According to r2SCAN+rVV10, bilayer YSe3 has a normal stiffness of 62.4 GPa/nm, a shear stiffness of 14.5 GPa/nm and a gap between the layers' outermost nuclei of 3.533 Å.